Calculated properties

| compound | space group | functional | remark | result |
|---|---|---|---|---|
| Ta4CrFe3 | I4/mmm | GGA-PBEsol | another spin order may be lower | magnetic moment 1.69 μB per formula unit |
| SnCl2F2 | Cmce | r2SCAN+rVV10 | - | magnetic moment 0.00 μB/formula unit |
| Cs2ZnHfS4 | C2/c | r2SCAN+rVV10 | - | magnetic moment 0.00 μB/formula unit |
| Ta3Cr3C2N4 | P3m1 | HSE06 | another spin order may be lower | magnetic moment 7.44 μB/formula unit |
| SrHf2Ta4N10 | Amm2 | r²SCAN | - | total magnetic moment 0.00 μB per formula unit |
| Be9H4O7 | I-4m2 | r2SCAN+rVV10 | - | net moment per formula unit 0.00 μB |
| cubic LaH2 | - | BLYP | - | magnetic moment 0.00 μB per formula unit |
| CaMnCoGe2 | P4/mmm | r²SCAN | - | magnetic moment per formula unit 0.00 μB |
| Bi4O4Te3 | Amm2 | r²SCAN | - | total spin moment 0.00 μB per formula unit |
| KMoTl2F6 | Fm-3m | HSE06@PBE | - | total magnetic moment 3.0 μB/formula unit |
| Sc3Mg2Cu | P4/mmm | r²SCAN | - | net magnetisation 0.00 μB per formula unit |
| NaLa2Y11N13 | P4/mmm | r²SCAN | - | net magnetic moment 0.00 μB/formula unit |
| CsKCo2O4 | P4mm | r2SCAN+U | - | magnetic moment 0.00 μB per formula unit |
| MgCoGa2 | P2_1/c | r2SCAN+rVV10 | - | total spin moment per formula unit 0.00 μB |
| CrNbS4 | Cmmm | GGA-PBEsol | another spin order may be lower | magnetic moment 2.46 μB/formula unit |
| BaTi2PdAs4 | Cmcm | r²SCAN | - | net magnetic moment 0.00 μB per formula unit |